Simulation summary

## LiBeP (space group No. 129), conduction electrons
r2SCAN + SOC results
S at carrier concentration 1e+18 cm⁻³ and T = 300 K: -384 μV K⁻¹
S at carrier concentration 1e+19 cm⁻³ and T = 300 K: -195 μV K⁻¹
S at carrier concentration 1e+20 cm⁻³ and T = 300 K: -59 μV K⁻¹
S at carrier concentration 1e+21 cm⁻³ and T = 300 K: -58 μV K⁻¹

## K2LiBO3 (space group No. 5), hole-type charge carriers
r2SCAN + SOC results
remark: The holes are so heavy that they may hop rather than move in bands, which the calculation assumes
S at carrier concentration 1e+18 cm⁻³ and T = 300 K: 796 μV K⁻¹
S at carrier concentration 1e+19 cm⁻³ and T = 300 K: 597 μV K⁻¹
S at carrier concentration 1e+20 cm⁻³ and T = 300 K: 398 μV K⁻¹
S at carrier concentration 1e+21 cm⁻³ and T = 300 K: 196 μV K⁻¹

## LaInS3 (space group Pnma), electrons
HSE06 + SOC results
S at carrier concentration 1e+18 cm⁻³ and T = 300 K: -482 μV K⁻¹
S at carrier concentration 1e+19 cm⁻³ and T = 300 K: -286 μV K⁻¹
S at carrier concentration 1e+20 cm⁻³ and T = 300 K: -118 μV K⁻¹
S at carrier concentration 1e+21 cm⁻³ and T = 300 K: -18 μV K⁻¹

## scheelite CaWO4, hole-type charge carriers
HSE06 + SOC results
S at carrier concentration 1e+18 cm⁻³ and T = 300 K: 697 μV K⁻¹
S at carrier concentration 1e+19 cm⁻³ and T = 300 K: 500 μV K⁻¹
S at carrier concentration 1e+20 cm⁻³ and T = 300 K: 311 μV K⁻¹
S at carrier concentration 1e+21 cm⁻³ and T = 300 K: 159 μV K⁻¹

## Cu2ZnSiSe3S (space group No. 8), conduction electrons
HSE06 + SOC results
S at carrier concentration 1e+18 cm⁻³ and T = 300 K: -272 μV K⁻¹
S at carrier concentration 1e+19 cm⁻³ and T = 300 K: -105 μV K⁻¹
S at carrier concentration 1e+20 cm⁻³ and T = 300 K: -44 μV K⁻¹

## Sr4Nb2O9 (space group No. 176), hole-type charge carriers
r2SCAN + SOC results
remark: The holes are so heavy that they may hop rather than move in bands, which the calculation assumes
S at carrier concentration 1e+18 cm⁻³ and T = 300 K: 755 μV K⁻¹
S at carrier concentration 1e+19 cm⁻³ and T = 300 K: 557 μV K⁻¹
S at carrier concentration 1e+20 cm⁻³ and T = 300 K: 358 μV K⁻¹
S at carrier concentration 1e+21 cm⁻³ and T = 300 K: 161 μV K⁻¹

## stibnite (Sb2S3), hole-type charge carriers
r2SCAN + SOC results
S at carrier concentration 1e+18 cm⁻³ and T = 300 K: 544 μV K⁻¹
S at carrier concentration 1e+19 cm⁻³ and T = 300 K: 352 μV K⁻¹
S at carrier concentration 1e+20 cm⁻³ and T = 300 K: 194 μV K⁻¹
S at carrier concentration 1e+21 cm⁻³ and T = 300 K: 73 μV K⁻¹

## phenakite (Be2SiO4), conduction electrons
HSE06 + SOC results
S at carrier concentration 1e+18 cm⁻³ and T = 300 K: -406 μV K⁻¹
S at carrier concentration 1e+19 cm⁻³ and T = 300 K: -214 μV K⁻¹
S at carrier concentration 1e+20 cm⁻³ and T = 300 K: -69 μV K⁻¹

## BiInS3 (space group No. 62), conduction electrons
r2SCAN + SOC results
S at carrier concentration 1e+18 cm⁻³ and T = 300 K: -429 μV K⁻¹
S at carrier concentration 1e+19 cm⁻³ and T = 300 K: -237 μV K⁻¹
S at carrier concentration 1e+20 cm⁻³ and T = 300 K: -85 μV K⁻¹
S at carrier concentration 1e+21 cm⁻³ and T = 300 K: -20 μV K⁻¹

## AgP3O8 (space group No. 12), hole-type charge carriers
r2SCAN + SOC results
remark: The holes are so heavy that they may hop rather than move in bands, which the calculation assumes
S at carrier concentration 1e+18 cm⁻³ and T = 300 K: 819 μV K⁻¹
S at carrier concentration 1e+19 cm⁻³ and T = 300 K: 621 μV K⁻¹
S at carrier concentration 1e+20 cm⁻³ and T = 300 K: 422 μV K⁻¹
S at carrier concentration 1e+21 cm⁻³ and T = 300 K: 223 μV K⁻¹

## ThCN (space group No. 12), conduction electrons
r2SCAN + SOC results
S at carrier concentration 1e+18 cm⁻³ and T = 300 K: -674 μV K⁻¹
S at carrier concentration 1e+19 cm⁻³ and T = 300 K: -475 μV K⁻¹
S at carrier concentration 1e+20 cm⁻³ and T = 300 K: -277 μV K⁻¹
S at carrier concentration 1e+21 cm⁻³ and T = 300 K: -82 μV K⁻¹